According to DFT-r2SCAN, a Pb dopant on a Sn site (Pb_Sn) (next to 3 Ge and 1 Sn) in triclinic Sn5SiGe6 (P1) (1 in 10) has an electronic density of states near the Fermi level (within about 0.4 eV) of 0.087 states/eV per atom. At the r2SCAN+rVV10 level, the TiAl(101)/polar orthorhombic hafnia-structured HfO2(210) interface shows a vertical distance across the interface of 1.91 angstrom.